When LiSc2O3 [C2/m] is calculated with r2SCAN, harmonic, the ratio of upper to lower edge energy of the lowest-energy phonon gap with the r2SCAN meta-GGA (taken as 1 if gapless) is 1, the zero-point energy (ZPE) calculated with r2SCAN is 62.3 meV/atom and the S_vib(298 K, r2SCAN) is 103.8 J/(mol K).